Simulation summary

NaBF4 (space group I41/a); r²SCAN; conventional cell volume: 256.1 Å³; number of atoms in the cell: 24
LaGeTaO6 (space group #163); r2SCAN+D3(BJ)-ATM; conventional cell volume: 236.9 Å³; number of atoms in the cell: 18
CaLuAl3O7 (space group P21); r²SCAN; conventional cell volume (24 atoms): 293.5 Å³; volume per atom: 12.23 Å³
NaBaHfNbO6 (space group #216); MACE-MPA-0 (machine-learned potential); conventional cell volume (40 atoms): 557.6 Å³
Mn2Cr5SbO12 (space group P-3m1); r2SCAN+U; conventional cell volume: 437.6 Å³; number of atoms in the cell: 40
ScIn3S6 (space group #141); HSE; conventional cell volume (Z = 8): 1894 Å³
TiCrRu2Ir4 (space group #123); PET-OMat-S (machine-learned potential); conventional cell volume: 112.6 Å³; number of atoms in the cell: 8; volume per atom: 14.08 Å³
6H-SiC (space group #186); Vashishta (force field); conventional cell volume (Z = 6): 123.8 Å³